r2SCAN+rVV10 predicts that Ag₇Sb (P4/mmm, No. 123) has a theoretical band gap of 0.00 eV. DFT-HSE06 gives MnGeS₄ (C2/m, No. 12) a theoretical band gap of 0.92 eV. DFT-r2SCAN gives PtSr₂Ge₃ (Pmm2, No. 25) a theoretical band gap of 0.00 eV. DFT-HSE06 predicts that Mg4MnSe5 (Cm) has a theoretical band gap of 3.43 eV.